Simulation summary

BiIr2SbS2 (P21, monoclinic) by r2SCAN+rVV10 -> volume of the unit cell 228.0 Å³, number of formula units Z 2, volume per atom 19.00 Å³
Y2OsB6 (Pbam, orthorhombic) by r²SCAN -> cell volume V 385.9 Å³, number of formula units Z 4, volume per atom 10.72 Å³
Bi4TeS5 (P21/m) by r²SCAN -> conventional cell volume 577.6 Å³, number of atoms in the cell 20, volume per atom 28.88 Å³
Nd2MgNiO6 (P21/c, monoclinic) by r2SCAN+U -> conventional cell volume (Z = 2) 223.4 Å³